DFT results

Crystal & Space group & System & Theory & Remark & Result & experiment \\
\hline
Li4HfGeO6 & C2 & - & r2SCAN & - & electron effective mass 0.70 electron masses & - \\
KRb₂S₄W & I4̄ & - & r²SCAN+rVV10 & - & magnetic moment 0.00 μB per atom & - \\
Co₂Hf₃Zn₃ & Cmcm & - & r2SCAN & - & bulk modulus 131 GPa & - \\
AlIn₇P₈ & F4̄3m & - & r²SCAN+rVV10 & - & gap slope with pressure 82.2 meV/GPa; theoretical gap slope with log volume -6.01 eV; hydrostatic bulk modulus 73.1 GPa & - \\
Mg₄MnN₈Ta₃ & R3̄m & - & r2SCAN & - & interband ε2 (3 eV) 3.6; interband ε2 (5 eV) 3.4 & - \\
CaO₃Sr₂ & P3̄m1 & (0001) plane strained biaxially by +1%, remaining dimensions unchanged & HSE06 & - & theoretical band gap 4.82 eV & - \\
Ca₈Pt₂Rh & Cm & - & r2SCAN & - & states at the Fermi level 0.43 per eV per atom & - \\
CoLa₅Si₂ & Pbam & - & r2SCAN & - & interband ε2 (0.5 eV) 56; interband ε2 (0.75 eV) 36; interband ε2 (1 eV) 31; interband ε2 (1.25 eV) 29; interband ε2 (1.5 eV) 24; interband ε2 (2 eV) 20 & - \\
C₅NbTi₅ & C2/m & - & r2SCAN & - & theoretical band gap 0.00 eV & - \\
Cl₈Ga₂Mn(110) surface & Pc & - & r²SCAN+U+rVV10 & perhaps lowered by a distortion & surface energy 0.25 J/m² & - \\
Ru₂Si₃Y₃ & Cmcm & - & r2SCAN & - & mean Bader charge (Y) 1.63 e; mean Bader charge (Ru) -1.34 e; mean Bader charge (Si) -0.74 e & - \\
Ba on amorphous HfO2 & - & - & r2SCAN & a learned potential made the glass & work function of the parted electrode 2.31 eV & - \\
MnNb₂S₆ & C2/m & atomically thin sheet, 1-layer slab & rVV10 & not the ground state & formation energy -0.88 eV per atom & - \\
IrNiO₆Zn₂ & P2₁/c & - & r²SCAN+U & - & gap slope with pressure -7.1 meV/GPa; theoretical gap slope with log volume 1.26 eV; theoretical least direct gap slope with log volume 0.71 eV; log moment slope with log volume 0.47; hydrostatic bulk modulus 178 GPa & - \\
Sb2O2(SO4) & P21212 & - & r²SCAN and r²SCAN+rVV10 & - & static dielectric constant 15.0 & - \\
CoRh₇ & Fm3̄m & - & r2SCAN & - & formation energy 0.01 eV per atom & - \\
güggenite (Cu₂MgO₃) & - & - & r2SCAN & - & density of states within about 0.4 eV of the Fermi level 0.338 states/eV per atom & - \\
Br₄I₂K₂Ta & P1̄ & - & r²SCAN+rVV10 shifted to the HSE06 gap & - & theoretical onset above band gap 0.12 eV; onset of direct absorption at 10 per μm 3.18 eV; direct absorption at 589 nm 0.19 per μm; efficiency of an ideal solar cell 0.5 μm thick by direct absorption 16.9 % & - \\
MgTe & R3̄m & temperature: 900, bands: hse06, carriers: electrons, doping: 19 & perturbation theory (r²SCAN) & - & electronic permittivity, as AMSET was given it 7.6 & - \\
CrMg₃N₄ & Pmn2₁ & T/K = 300 & r2SCAN & - & frequency below which heat is carried (50%) 91 cm-1; frequency below which heat is carried (90%) 215 cm-1 & - \\
B₂Mg₃O₈Pd(111) surface & C2/m & O termination above half a plane of Mg₂B₂, 2 O, O and MgPd & r2SCAN & - & outer atoms move out from slab middle (O) -0.30 Å & - \\
B₁₈CScSi₄ & C2/m & T/K = 600 & r2SCAN & - & frequency below which heat is carried in 100 nm grains (50%) 173 cm-1; frequency below which heat is carried in 100 nm grains (90%) 467 cm-1 & - \\
NaCuHf2Se5 & Cmcm & - & r2SCAN & - & energy above hull 0.0 meV/atom; cohesive energy 4.71 eV/atom; density 6.53 g/cm³; formation energy with spin-orbit coupling -1.340 eV/atom & - \\
BiS₂Tl & R3̄m & structure from r2SCAN with the rVV10 vdW correction & PBEsol-1/2 & - & theoretical band gap 1.70 eV & band gap 0.4 eV \\